{"compound": "CrFe4Cu", "space_group": "F-43m, #216", "method": "DFT-PBEsol", "remark": "doubtful", "C44 [GPa]": 109.5, "largest local magnetic moment (spin contribution) [Bohr magnetons]": 2.181, "Poisson's ratio from the Hill-averaged bulk and shear moduli": 0.257, "longitudinal wave velocity of the polycrystalline aggregate [km s⁻¹]": 6.119, "transverse elastic wave velocity in the polycrystal [km s⁻¹]": 3.500, "Debye temperature derived from elastic moduli [K]": 515.9}
{"compound": "Cd2ZnSe3", "space_group": "P3m1, #156", "method": "MACE-MPA-0 (machine-learned potential)", "C44 [GPa]": 12.44, "Poisson's ratio from the Hill-averaged bulk and shear moduli": 0.345, "longitudinal wave velocity of the polycrystalline aggregate [km s⁻¹]": 3.493, "transverse elastic wave velocity in the polycrystal [km s⁻¹]": 1.700, "Debye temperature derived from elastic moduli [K]": 187.3}
{"compound": "CaY2Ru", "space_group": "P4/mmm, #123", "method": "PET-OMat-S (machine-learned potential)", "C44 [GPa]": 17.26, "Poisson's ratio from the Hill-averaged bulk and shear moduli": 0.280, "longitudinal wave velocity of the polycrystalline aggregate [km s⁻¹]": 3.892, "transverse elastic wave velocity in the polycrystal [km s⁻¹]": 2.152, "Debye temperature derived from elastic moduli [K]": 234.1}
{"compound": "MgZnAl", "space_group": "P-62m, #189", "method": "PET-OMAD-S (machine-learned potential)", "C44 [GPa]": 30.58, "Poisson's ratio from the Hill-averaged bulk and shear moduli": 0.311}
{"compound": "Ba2InRh3O8", "space_group": "R3m, #160", "method": "PBE0-1/3", "C44 [GPa]": 5.01, "Γ-point frequency of the computational cell's topmost phonon branch [1/cm]": 614.8, "Poisson's ratio from the Hill-averaged bulk and shear moduli": 0.408}
{"compound": "TiTa2V3N6", "space_group": "P3m1, #156", "method": "PET-OMat-S (machine-learned potential)", "C44 [GPa]": 190.6, "Poisson's ratio from the Hill-averaged bulk and shear moduli": 0.216, "longitudinal wave velocity of the polycrystalline aggregate [km s⁻¹]": 8.160, "transverse elastic wave velocity in the polycrystal [km s⁻¹]": 4.912, "Debye temperature derived from elastic moduli [K]": 760.4}
{"compound": "Sc2C", "space_group": "P-3m1, #164", "method": "DFT-r2SCAN", "C44 [GPa]": -6.33}
{"compound": "Nb3C2", "space_group": "P4/mbm", "method": "PET-MAD-S 1.6 (machine-learned potential)", "C44 [GPa]": 80.82, "Poisson's ratio from the Hill-averaged bulk and shear moduli": 0.329, "longitudinal wave velocity of the polycrystalline aggregate [km s⁻¹]": 6.478, "transverse elastic wave velocity in the polycrystal [km s⁻¹]": 3.274, "Debye temperature derived from elastic moduli [K]": 475.1}
{"compound": "BaSrZn2SiAl", "space_group": "P3m1", "method": "PET-MAD-S 1.6 (machine-learned potential)", "C44 [GPa]": 28.95, "Poisson's ratio from the Hill-averaged bulk and shear moduli": 0.264, "longitudinal wave velocity of the polycrystalline aggregate [km s⁻¹]": 4.174, "transverse elastic wave velocity in the polycrystal [km s⁻¹]": 2.362, "Debye temperature derived from elastic moduli [K]": 262.3}
{"compound": "IrCo2Pt2", "space_group": "P4/n, #85", "method": "MACE-MPA-0 (machine-learned potential)", "C44 [GPa]": 131.2, "Poisson's ratio from the Hill-averaged bulk and shear moduli": 0.311, "longitudinal wave velocity of the polycrystalline aggregate [km s⁻¹]": 4.888, "transverse elastic wave velocity in the polycrystal [km s⁻¹]": 2.558, "Debye temperature derived from elastic moduli [K]": 355.8}
{"compound": "ScHfRuFe", "space_group": "F-43m, #216", "method": "DFT-PBEsol", "C44 [GPa]": 64.84, "Poisson's ratio from the Hill-averaged bulk and shear moduli": 0.302, "longitudinal wave velocity of the polycrystalline aggregate [km s⁻¹]": 5.207, "transverse elastic wave velocity in the polycrystal [km s⁻¹]": 2.773, "Debye temperature derived from elastic moduli [K]": 370.4}
{"compound": "MnFe2Al3", "space_group": "P4/mmm, #123", "method": "DFT-r2SCAN", "remark": "doubtful: it relaxed to a cell whose proportions differ from the given one's by over 8%", "C44 [GPa]": 43.36, "largest local magnetic moment (spin contribution) [Bohr magnetons]": 3.388}
{"compound": "ZnHg4Se2Te3", "space_group": "I-4m2, #119", "method": "PET-MAD-S 1.6 (machine-learned potential)", "C44 [GPa]": 22.05, "Poisson's ratio from the Hill-averaged bulk and shear moduli": 0.345, "longitudinal wave velocity of the polycrystalline aggregate [km s⁻¹]": 2.924, "transverse elastic wave velocity in the polycrystal [km s⁻¹]": 1.421, "Debye temperature derived from elastic moduli [K]": 150.2}
{"compound": "Mg2HfZrRh2Ga2", "space_group": "P-4m2, #115", "method": "PET-OMat-S (machine-learned potential)", "C44 [GPa]": 50.27, "Poisson's ratio from the Hill-averaged bulk and shear moduli": 0.356, "longitudinal wave velocity of the polycrystalline aggregate [km s⁻¹]": 4.567, "transverse elastic wave velocity in the polycrystal [km s⁻¹]": 2.162, "Debye temperature derived from elastic moduli [K]": 279.4}
{"compound": "NaCd2InS4", "space_group": "I-42m", "system": "on the lattice of AgCd2InS4", "method": "PET-MAD-S 1.6+D3(BJ) (machine-learned potential)", "C44 [GPa]": 15.45, "Poisson's ratio from the Hill-averaged bulk and shear moduli": 0.428, "longitudinal wave velocity of the polycrystalline aggregate [km s⁻¹]": 4.194, "transverse elastic wave velocity in the polycrystal [km s⁻¹]": 1.491, "Debye temperature derived from elastic moduli [K]": 173.4}
{"compound": "BaZrN2", "space_group": "I-42d, #122", "method": "PET-MAD-S 1.6 (machine-learned potential)", "C44 [GPa]": 38.40, "Poisson's ratio from the Hill-averaged bulk and shear moduli": 0.363, "longitudinal wave velocity of the polycrystalline aggregate [km s⁻¹]": 4.689, "transverse elastic wave velocity in the polycrystal [km s⁻¹]": 2.177, "Debye temperature derived from elastic moduli [K]": 271.9}